{"compound": "NiPSe4", "space_group": "C2/m, No. 12", "method": "r²SCAN+rVV10", "bulk modulus B0 [GPa]": 42}
{"compound": "Na2AgNiF6", "space_group": "P21/c", "method": "r²SCAN+U", "saturation magnetic polarisation Js [T]": 0.093}